{"compound": "Na4ZnAs2", "space_group": "R-3m", "method": "r²SCAN+rVV10", "E above hull [meV/atom]": 14, "cohesion energy [eV/atom]": 2.29, "D_calc [g cm⁻³]": 2.77}
{"compound": "C16H18AuCl2NO2", "space_group": "P-1, No. 2", "method": "r²SCAN+rVV10", "E above hull [meV/atom]": 226, "cohesion energy [eV/atom]": 4.71, "D_calc [g cm⁻³]": 2.15, "energy of formation including the spin-orbit interaction [eV/atom]": -0.157}
{"compound": "CeMo2SbO9", "space_group": "C2/c, No. 15", "method": "r²SCAN+U", "E above hull [meV/atom]": 11, "D_calc [g cm⁻³]": 4.54}
{"compound": "NaZnCrO4", "space_group": "I-4, No. 82", "method": "r²SCAN+U", "E above hull [meV/atom]": 121, "D_calc [g cm⁻³]": 3.21}
{"compound": "K6H3ClF2", "space_group": "C2/m, No. 12", "method": "r2SCAN", "E above hull [meV/atom]": 31, "cohesion energy [eV/atom]": 2.73, "D_calc [g cm⁻³]": 1.88}
{"compound": "Bi6MnTe10", "space_group": "R-3m, No. 166", "method": "r²SCAN+rVV10", "E above hull [meV/atom]": 4, "cohesion energy [eV/atom]": 2.87, "D_calc [g cm⁻³]": 7.49, "energy of formation including the spin-orbit interaction [eV/atom]": -0.229}
{"compound": "Na2AuNpO6", "space_group": "C2/m", "method": "r2SCAN", "E above hull [meV/atom]": 31, "cohesion energy [eV/atom]": 4.59, "D_calc [g cm⁻³]": 6.75, "energy of formation including the spin-orbit interaction [eV/atom]": -1.943}
{"compound": "Ga2SiS", "space_group": "I-42d", "method": "r2SCAN", "E above hull [meV/atom]": 51, "cohesion energy [eV/atom]": 3.66, "D_calc [g cm⁻³]": 3.85}
{"compound": "BaLaCuSe3", "space_group": "Pnma, No. 62", "method": "r²SCAN+rVV10", "E above hull [meV/atom]": 0.0, "cohesion energy [eV/atom]": 5.00, "D_calc [g cm⁻³]": 6.08}
{"compound": "CsRbIrF6", "space_group": "P312, No. 149", "method": "r2SCAN", "E above hull [meV/atom]": 70, "cohesion energy [eV/atom]": 3.91, "D_calc [g cm⁻³]": 4.18, "energy of formation including the spin-orbit interaction [eV/atom]": -2.399}
{"compound": "K2Fe(AsO4)2", "space_group": "P-3", "method": "r²SCAN+U", "E above hull [meV/atom]": 83, "D_calc [g cm⁻³]": 3.37}
{"compound": "KTlI2", "space_group": "R-3m", "method": "r²SCAN+rVV10", "E above hull [meV/atom]": 15, "cohesion energy [eV/atom]": 2.74, "D_calc [g cm⁻³]": 4.84, "energy of formation including the spin-orbit interaction [eV/atom]": -1.143}
{"compound": "ZnCo3(P2O7)2", "space_group": "P21/c, No. 14", "method": "r²SCAN+U", "E above hull [meV/atom]": 51, "D_calc [g cm⁻³]": 4.18}
{"compound": "BiCu2Br6", "space_group": "P-1", "method": "r²SCAN+U+rVV10", "E above hull [meV/atom]": 46, "D_calc [g cm⁻³]": 5.16, "energy of formation including the spin-orbit interaction [eV/atom]": -0.539}
{"compound": "Ba2TeO5", "space_group": "C2/c", "method": "r2SCAN", "E above hull [meV/atom]": 38, "cohesion energy [eV/atom]": 4.83, "D_calc [g cm⁻³]": 6.27, "energy of formation including the spin-orbit interaction [eV/atom]": -2.252}
{"compound": "Fr2TlInBr6", "space_group": "Fm-3m", "method": "r²SCAN+rVV10", "E above hull [meV/atom]": 13, "D_calc [g cm⁻³]": 5.40, "energy of formation including the spin-orbit interaction [eV/atom]": -1.415}
{"compound": "Ba2BiO4", "space_group": "C2, No. 5", "method": "r2SCAN", "E above hull [meV/atom]": 0.0, "cohesion energy [eV/atom]": 4.76, "D_calc [g cm⁻³]": 7.02, "energy of formation including the spin-orbit interaction [eV/atom]": -2.165}
{"compound": "CuHgH2F6", "space_group": "P21/c, No. 14", "method": "r2SCAN", "E above hull [meV/atom]": 41, "cohesion energy [eV/atom]": 3.09, "D_calc [g cm⁻³]": 5.21, "energy of formation including the spin-orbit interaction [eV/atom]": -1.650}
{"compound": "COSCl2", "space_group": "P21/c, No. 14", "method": "r²SCAN+rVV10", "E above hull [meV/atom]": 98, "cohesion energy [eV/atom]": 3.76, "D_calc [g cm⁻³]": 2.09}
{"compound": "C28H10F10", "space_group": "P-1", "method": "r²SCAN+rVV10", "E above hull [meV/atom]": 416, "cohesion energy [eV/atom]": 5.45, "D_calc [g cm⁻³]": 1.66}
{"compound": "KHg2AlBr4", "space_group": "P1, No. 1", "method": "r²SCAN+rVV10", "E above hull [meV/atom]": 111, "cohesion energy [eV/atom]": 2.58, "D_calc [g cm⁻³]": 4.86, "energy of formation including the spin-orbit interaction [eV/atom]": -1.047}
{"compound": "C8H12ClCu", "space_group": "P-1, No. 2", "method": "r²SCAN+rVV10", "E above hull [meV/atom]": 144, "cohesion energy [eV/atom]": 4.41, "D_calc [g cm⁻³]": 1.69}
{"compound": "elpasolite Rb2NaYF6", "space_group": "Fm-3m, No. 225", "method": "r2SCAN", "E above hull [meV/atom]": 3, "cohesion energy [eV/atom]": 4.78, "D_calc [g cm⁻³]": 3.83}
{"compound": "Rb3Tl3PuBr8", "space_group": "R-3m, No. 166", "method": "r²SCAN+rVV10", "E above hull [meV/atom]": 97, "cohesion energy [eV/atom]": 3.18, "D_calc [g cm⁻³]": 4.85, "energy of formation including the spin-orbit interaction [eV/atom]": -1.447}